Calculations on Ca2NiTeO6 (P21/c) with r2SCAN+U yield a hole mass 5° off the ab-plane normal of 1.7 mₑ, a hole effective mass along the b axis of 3.4 mₑ and a hole effective mass at 5° from the a axis of 3.9 mₑ.
Calculations on SrAl2SiO3N2 (P212121) with DFT (r2SCAN) yield a largest linear electro-optic coefficient of 0.58 pm/V, a maximum n³r of 3.46 pm/V and a maximum electro-optic figure of merit n³r/ε (ε along the field) of 0.37 pm/V.